formula & space group & system & theory & result \\
\hline
Nb3 Se4 & P6_3/m & Se 3d level, reference: 2H-NbSe2, in space group 194 & r2SCAN & electron binding energy with the Fermi level taken as zero 54.04 eV; core-level shift 0.94 eV; ΔBE (initial-state contribution) 0.75 eV; final-state contribution to the core-level shift 0.19 eV \\
1T-SiTe2 & - & Si 2p3/2 level & HSE06 & electron binding energy with the Fermi level taken as zero 99.88 eV \\
Ga5 Mn2 Sc1 & I4/mmm & Mn 2p level, reference: ferromagnetic MnP, in space group 62 & r2SCAN & electron binding energy with the Fermi level taken as zero 638.41 eV; core-level shift -0.29 eV; ΔBE (initial-state contribution) -0.61 eV; final-state contribution to the core-level shift 0.32 eV \\
rock-salt NbC & Fm-3m & C 1s core level, reference: graphite, in space group 194 & r2SCAN & electron binding energy with the Fermi level taken as zero 282.77 eV; core-level shift -1.63 eV; ΔBE (initial-state contribution) -0.32 eV; final-state contribution to the core-level shift -1.31 eV \\